DFT results

LaPt₂ deposited on 6H-SiC(0001̄) / r²SCAN with HSE06 band edges (remark: this method failed its lab check) / Schottky barrier Φ_n 0.60 eV / Schottky barrier Φ_p 2.31 eV
PdNb2O6 (C2/c) / DFT (r2SCAN) / one-dimensional r.m.s. amplitude of vibration of palladium atoms at 0 K 0.036 Å / one-dimensional r.m.s. amplitude of vibration of niobium atoms at 0 K 0.033 Å / one-dimensional r.m.s. amplitude of vibration of oxygen atoms at 0 K 0.056 Å